DFT results

crystal & theory & work of separation (WoS) [J m-2] & minimum atom–atom distance between film and substrate [angstrom] & ΔΦ (TaN relative to Pt) [eV] \\
\hline
film of TaN(10-10) (P-62m) on fcc Pt(111), coincidence cell 3 & r2SCAN+rVV10 & 4.40 & 2.30 & -1.23 \\